HSE06 + SOC predicts that the junction between InxAl1−xSb (x = 0.75) and InSb, pseudomorphic on InSb(001) has a conduction-band edge of InSb above that of In0.75Al0.25Sb of -0.256 eV, a valence-band edge of In0.75Al0.25Sb above that of InSb of -0.053 eV, a calculated E_g(In0.75Al0.25Sb) of 0.387 eV and a calculated E_g(InSb) of 0.077 eV. HSE06 + SOC gives the junction between InxGa1−xSb (x = 0.75) and InxAl1−xSb (x = 0.4375), pseudomorphic on InAs0.4375Sb0.5625(001) a conduction-band edge of In0.4375Al0.5625Sb above that of In0.75Ga0.25Sb of 0.682 eV, a valence-band edge of In0.75Ga0.25Sb above that of In0.4375Al0.5625Sb of 0.308 eV, a calculated E_g(In0.75Ga0.25Sb) of 0.109 eV and a calculated E_g(In0.4375Al0.5625Sb) of 1.099 eV.